TmRuGe (Pnma); r2SCAN meta-GGA; plasma frequency along the a axis: 2.3 eV; plasma energy ħω_p in the b direction: 3.9 eV; c-axis plasma frequency: 3.2 eV
UNiGe (Pnma); r2SCAN meta-GGA; computed bandgap energy: 0.00 eV
Ca$_2$Au$_7$Sn$_2$ (C2/m); r2SCAN meta-GGA; reflectance at 450 nm: 56 %; reflectance at 550 nm: 62 %; reflectance at 633 nm: 65 %; reflectance at 650 nm: 66 %
La$_5$Ge$_2$Si (I4/mcm); r2SCAN meta-GGA; plasma frequency ω$_p$: 1.80 eV; r.m.s. Fermi speed: 2.30 ×10⁵ m/s; ρ$_0$ × λ: 38.1 ×10⁻¹⁶ Ω m²; lowest free-carrier plasma energy: 1.44 eV; maximum Drude plasma frequency: 1.96 eV; ρλ along the most favorable axis: 32.3 ×10⁻¹⁶ Ω m²